Simulation summary

gallium antimonide (110) on top of magnesium oxide (100)
functional: r2SCAN+rVV10 with HSE06 band edges
valence-band edge of GaSb above that of MgO: 1.84 eV
conduction-band edge of GaSb above that of MgO: -4.23 eV

Rb4CuHg3F12 (space group I4/mmm)
functional: r2SCAN+U
E_above_hull: 17 meV per atom
crystal density: 5.81 g/cc
formation energy with SOC: -2.216 eV atom⁻¹